formula & theory & remark & n-type Schottky barrier [eV] & p-type Schottky barrier [eV] \\
\hline
I4/mcm W5Si3(110) on Pmn21 Ag3AsS4(010) & r2SCAN+rVV10 with HSE06 band edges & this method failed a lab check: a barrier's change between two metals on one substrate & 0.366 & 1.22 \\